orthorhombic Pd3CuO4 [Pmna, No. 53] (temperature: 300) was studied in HSE06, where its four-phonon scattering fraction for heat-carrying phonons at room temperature (BTE, HSE06) equals 6.3 %, its phonon mean free path at 50% cumulative lattice thermal conductivity at room temperature (BTE, HSE06) equals 205.3 nm and its ΔκL/κL from natural to isotopically pure composition (HSE06, 300 K) equals 9.5 %.